Calculated properties

NpS2 (space group P4/nmm, No. 129) / r2SCAN / cell volume: 124.6 Å³ / number of atoms in the cell: 6 / volume per atom: 20.77 Å³
cubic Laves phase LaAl2 / PBE / unit cell volume (Z = 8): 541.9 Å³